Task: estimate the r²SCAN result for trigonal ordered Hf0.5Ti1.5CS (P3m1).
Answer: plasma frequency 2.67 eV, rms Fermi velocity 4.34 ×10⁵ m/s, resistivity times mean free path 32.7 ×10⁻¹⁶ Ω m², lowest plasma frequency 2.18 eV, highest plasma frequency 2.88 eV and resistivity times mean free path along best axis 28.1 ×10⁻¹⁶ Ω m²